Computed values

[r2SCAN] rock-salt manganese mononitride in Fm-3m, No. 225: strongest Raman line efficiency = 0 ×10⁻⁹ per cm per sr, total Raman efficiency = 0 ×10⁻⁹ per cm per sr